Calculations on PaCo2Si2 [I4/mmm] with GGA-PBE yield a unit-cell volume (Z = 2) of 148.3 Å³.
With HSE, we obtain for zircon-type bismuth vanadate a unit-cell volume of 342.5 Å³ and a number of atoms in the cell of 24.
With r²SCAN+U, we obtain for BaLaF₅ [#194] a unit-cell volume (Z = 2) of 226.0 Å³.
Calculations on KSrMnI₅ [#15] with r²SCAN+U+rVV10 yield a unit-cell volume of 1441 Å³ and a number of formula units Z of 4.
Calculations on SrMgAg2Si2 [P-3m1] with r²SCAN yield a unit-cell volume of 124.5 Å³, a number of formula units Z of 1 and a volume per atom of 20.76 Å³.
With HSE, we obtain for Pb₄As₂ClBr [#10] a unit-cell volume of 242.1 Å³ and a number of formula units Z of 1.
With r²SCAN+D3(BJ), we obtain for W2MoReS8 [P-6m2] a unit-cell volume (12 atoms) of 215.1 Å³.
With rVV10, we obtain for La₂ScSbTe₆ [#8] a unit-cell volume of 730.6 Å³, a number of formula units Z of 2 and a volume per atom of 36.53 Å³.
With GGA-PBEsol, we obtain for AmOCl [P4/nmm] a unit-cell volume (6 atoms) of 104.0 Å³ and a volume per atom of 17.34 Å³.
With PET-OMAD-S (machine-learned potential), we obtain for half-Heusler TaCoSn [F-43m] a unit-cell volume of 204.2 Å³ and a number of atoms in the cell of 12.
Calculations on Pb2ZrTiO6 [P4mm] with GGA-PBE yield a unit-cell volume of 142.2 Å³, a number of atoms in the cell of 10 and a volume per atom of 14.22 Å³.
With MS-B86bl, we obtain for YAu₂Al₂ [#139] a unit-cell volume (10 atoms) of 197.0 Å³ and a volume per atom of 19.70 Å³.
Calculations on fluorite-type tin dioxide with LDA yield a unit-cell volume of 128.5 Å³, a number of formula units Z of 4 and a volume per atom of 10.71 Å³.
With HSEsol, we obtain for BaSrPdAl [#160] a unit-cell volume (hexagonal axes, Z = 3) of 429.9 Å³.
With PET-OMAD-S (machine-learned potential), we obtain for Ta₃Ga₃B [#44] a unit-cell volume (Z = 2) of 202.5 Å³.
With SevenNet-0 (machine-learned potential), we obtain for In2AlNP2 [Imm2] a unit-cell volume of 243.9 Å³ and a number of atoms in the cell of 12.